{"compound": "Heusler Pd2MnSb", "space_group": "Fm-3m", "method": "r²SCAN", "volume of the conventional unit cell (Z = 4) [Å³]": 267.0, "volume per atom [Å³]": 16.69}
{"compound": "lithium hexafluoroarsenate(V)", "space_group": "R-3", "method": "PBEsol", "remark": "doubtful", "volume of the conventional unit cell (hexagonal axes) [Å³]": 294.0, "number of atoms in the cell": 24}
{"compound": "SrSbO3", "space_group": "C2/m", "method": "PBEsol+D3(BJ)", "volume of the conventional unit cell [Å³]": 280.4, "number of atoms in the cell": 20}
{"compound": "BaYAgS3", "space_group": "P2_1/m", "method": "r2SCAN+rVV10", "volume of the conventional unit cell [Å³]": 298.8, "number of atoms in the cell": 12}
{"compound": "bismuth orthotantalate", "space_group": "I4_1/amd", "method": "PBEsol", "volume of the conventional unit cell (Z = 4) [Å³]": 375.6}
{"compound": "Al2SSe2", "space_group": "Cm", "method": "r²SCAN", "volume of the conventional unit cell [Å³]": 241.3, "number of formula units Z": 2}
{"compound": "Fe3Co4", "space_group": "I4/mmm", "method": "MEAM (force field)", "volume of the conventional unit cell [Å³]": 162.0, "number of formula units Z": 2}
{"compound": "TaTiGe2Si2", "space_group": "Amm2", "method": "mBEEF", "volume of the conventional unit cell [Å³]": 179.2, "number of formula units Z": 2, "volume per atom [Å³]": 14.93}
{"compound": "CTe2", "space_group": "Cmce", "method": "HSE06+D3", "volume of the conventional unit cell (12 atoms) [Å³]": 448.8}
{"compound": "GeSi5", "space_group": "P3m1", "method": "LDA", "volume of the conventional unit cell (6 atoms) [Å³]": 121.4}
{"compound": "RbScF4", "space_group": "Cmc2_1", "method": "r2SCAN+rVV10", "volume of the conventional unit cell (Z = 4) [Å³]": 402.7}
{"compound": "HfRhSi", "space_group": "P-62m", "method": "PBEsol", "volume of the conventional unit cell (9 atoms) [Å³]": 138.1, "volume per atom [Å³]": 15.35}
{"compound": "Cs3Ag2Cl3I2", "space_group": "I4/mmm", "method": "PET-OMat-S (machine-learned potential)", "volume of the conventional unit cell [Å³]": 853.5, "number of formula units Z": 2, "volume per atom [Å³]": 42.67}
{"compound": "K2SiH6", "space_group": "Fm-3m", "method": "r2SCAN+D3(BJ)", "volume of the conventional unit cell (Z = 4) [Å³]": 442.7}
{"compound": "Ca3Zn2Sb4", "space_group": "C2/m", "method": "r2SCAN+rVV10", "volume of the conventional unit cell (18 atoms) [Å³]": 479.5}
{"compound": "ZrCl", "space_group": "R-3m", "method": "r²SCAN", "volume of the conventional unit cell (hexagonal axes) [Å³]": 282.7, "number of formula units Z": 6}